Compound  Space group  Method  Result
zinc antimonide (ZnSb₂)  P-3m1  PET-OMat-S (machine-learned potential)  unit cell volume (3 atoms) 75.35 Å³
Ba2MgC6O6N6  R-3  hybrid DFT (HSE06)  volume of the unit cell (hexagonal axes) 727.0 Å³; number of formula units Z 3